| Compound | Space group | System | Method | Density of states within about 0.2 eV of the Fermi level [states/eV per atom] |
|---|---|---|---|---|
| CaZnGa2 | Cmcm | - | vdW-DF3-opt1 | 0.367 |
| Nb8Re | I4/mmm | at 12 GPa | r2SCAN meta-GGA | 1.008 |